First-principles data

Task: estimate the PBEsol result for SbTaSe4 [Cmmm].
Answer: cell volume V 315.4 Å³ and number of atoms in the cell 12

Task: estimate the PET-OMat-S (machine-learned potential) result for LaY4 [Cmmm].
Answer: unit cell volume 335.7 Å³ and number of atoms in the cell 10

Q: What does rev-vdW-DF2 give for realgar (AsS)?
A: The volume of the conventional unit cell is 779.8 Å³ and the number of formula units Z is 16.

Q: What does r2SCAN give for Nb5Ge4 [Pnma]?
A: The unit cell volume is 603.0 Å³ and the number of formula units Z is 4.

Task: estimate the r2SCAN result for Cs2GeCl2Br2 [I4/mmm].
Answer: unit cell volume (14 atoms) 507.5 Å³

Q: What does LDA give for Au2SiSe3 [Cmc21] (remark: doubtful: it relaxed to a cell whose proportions differ from the given one's by over 8%)?
A: The cell volume (Z = 4) is 559.6 Å³ and the volume per atom is 23.32 Å³.

Task: estimate the r²SCAN+rVV10 result for SnZnO2 [P4mm].
Answer: volume of the conventional unit cell 66.67 Å³ and number of atoms in the cell 4

Q: What does rev-vdW-DF2 give for Cs2Ta3I9 [C2/m]?
A: The volume of the unit cell is 2124 Å³, the number of formula units Z is 4 and the volume per atom is 37.92 Å³.

Q: What does r2SCAN give for PbGa2O4 [Ama2]?
A: The unit cell volume is 424.2 Å³ and the number of atoms in the cell is 28.

Task: estimate the SevenNet-0 (machine-learned potential) result for TlRuCrO6 [P312].
Answer: cell volume 110.9 Å³ and number of formula units Z 1

Task: estimate the r2SCAN result for ScRh4Ir [C2/m].
Answer: unit cell volume (12 atoms) 174.2 Å³

Task: estimate the r²SCAN+D3(BJ) result for MgYPd2 [P4/mmm].
Answer: unit cell volume 73.18 Å³, number of formula units Z 1 and volume per atom 18.29 Å³

Q: What does LDA give for K4CdAs2 [R-3m]?
A: The unit cell volume (hexagonal axes, 21 atoms) is 742.0 Å³.

Task: estimate the r2SCAN result for Hf3GeO8 [Cmmm].
Answer: volume of the unit cell 246.3 Å³, number of formula units Z 2 and volume per atom 10.26 Å³

Q: What does r2SCAN give for MgZnGa14 [Cmmm]?
A: The unit cell volume (32 atoms) is 564.2 Å³.

Task: estimate the r2SCAN result for Li2Cd3Cl8 [C2/m].
Answer: cell volume V 619.8 Å³ and number of atoms in the cell 26

Q: What does HSE12s give for Ba2Mg2CuAg [Imma]?
A: The unit-cell volume is 777.9 Å³, the number of formula units Z is 4 and the volume per atom is 32.41 Å³.

Task: estimate the r2SCAN result for Mn6CuGaN2 [Amm2].
Answer: unit cell volume (Z = 2) 242.8 Å³ and volume per atom 12.14 Å³

Task: estimate the LDA result for La2Zn2PSbO2 [P4mm].
Answer: volume of the conventional unit cell (Z = 1) 149.6 Å³ and volume per atom 18.70 Å³

Task: estimate the r²SCAN+rVV10 result for Ga2SbTe3 [Immm].
Answer: unit cell volume 327.8 Å³, number of atoms in the cell 12 and volume per atom 27.32 Å³

Q: What does r²SCAN+rVV10 give for RbPbI3 [Cmcm]?
A: The unit cell volume is 858.6 Å³, the number of atoms in the cell is 20 and the volume per atom is 42.93 Å³.

Task: estimate the r²SCAN+rVV10 result for Nb2Pt2Se5Te3 [P3m1].
Answer: cell volume (12 atoms) 288.4 Å³ and volume per atom 24.03 Å³

Task: estimate the LDA result for CuAuTe2 [P3m1].
Answer: unit-cell volume 103.0 Å³ and number of atoms in the cell 4

Task: estimate the r²SCAN+rVV10 result for La2AuTe4 [P21/m].
Answer: conventional cell volume (Z = 2) 434.4 Å³ and volume per atom 31.03 Å³